| Formula | Symmetry | Case | Functional | Remark | Result |
|---|---|---|---|---|---|
| YPdGa3 | Pnma | - | r2SCAN | - | average volume per atom 19 A^3/atom |
| YPb$_2$ | I4$_1$/amd | - | HSE06 | - | density of states N(E) averaged over approximately E$_F$ ± 0.2 eV 0.511 states/eV per atom |
| SrPtO$_3$ | R$\bar{3}$ | (11$\bar{2}$0) face, 11.1 Å film | SCAN+rVV10 | doubtful: it includes the strain energy of another functional's geometry | γ$_{surf}$ 1.2 J/m² |
| antifluorite dimagnesium carbide | - | magnesium self-interstitial (Mg$_{\mathrm{i}}$) | HSE06 | further charges may be stable | (+2/+1) double donor level above the valence band 1.33 eV; (+2/+1) double donor level below the conduction band 0.07 eV; (+1/0) donor level above the valence band 1.38 eV; (+1/0) donor level below the conduction band 0.02 eV |
| ordered Ge$_{0.9}$Si$_{0.1}$ | Imm2 | temperature: 300 | r2SCAN | - | lattice thermal conductivity along the c axis at room temperature (BTE, r2SCAN) 41.90 W/m-K |
| NaIn$_3$Cr$_2$Cl$_9$ | C2/m | - | r²SCAN+U+rVV10 | - | total magnetic moment per atom 0.5 μB per atom |
| Sr$_3$Sn$_2$MoO$_9$ | C2/m | - | HSE06 | - | theoretical E$_g$^dir 1.85 eV |
| Heusler ScPt$_2$In | - | - | r2SCAN | - | total magnetic moment per atom 0.0 μB per atom |
| Mg7Au2Ga | P3m1 | - | r2SCAN | - | D(E$_F$) 0.35 per eV per atom |
| Mn2Ge3O8 | C2/m | - | r²SCAN+U | - | 3d-projected electron count per Mn site in the occupied bands 5.2; occupied Mn 3d band centre relative to the VBM -2.32 eV; 4s-projected electron count per Ge site in the occupied bands 0.6; occupied Ge 4s band centre relative to the VBM -8.76 eV; 4p-projected electron count per Ge site in the occupied bands 0.9; occupied Ge 4p band centre relative to the VBM -5.76 eV |
| NiPdAuIn | F$\bar{4}$3m | - | r2SCAN | - | real permittivity ε′ at 633 nm -6.7; optical dielectric constant (imaginary part, 633 nm) 18 |
| BaBiO2Cl | Cmcm | (010) surface | r²SCAN+rVV10 | - | surface electron affinity E$_{ea}$ calculated with a semilocal XC functional 2.36 eV; surface IE (semilocal DFT) 6.05 eV |
| BaLa8Ir4 | C2/m | - | r2SCAN | - | C11 47.8 GPa; C12 24.5 GPa; C13 17.7 GPa; C22 69.2 GPa; C23 28.5 GPa; C33 45.5 GPa |
| Eu2O2S | P-3m1 | (11-20) surface, 3.8 Å film | r2SCAN | doubtful: the average over energy may be far from the value at the Fermi level itself, and can even change the other way | density of states N(E) averaged over approximately E$_F$ ± 0.2 eV 0.701 states/eV per atom |
| CsRbNpCl$_6$ | P$\bar{3}$1c | - | r²SCAN+U | - | average volume of cesium atoms by Bader partitioning 40.8 Å³; average volume of rubidium atoms by Bader partitioning 29.3 Å³; average volume of neptunium atoms by Bader partitioning 18.4 Å³; average volume of chlorine atoms by Bader partitioning 36.3 Å³ |
| SrIrTeO$_6$ | P312 | - | r2SCAN | - | separation of the two highest valence bands in the VBM spin channel 0.19 eV |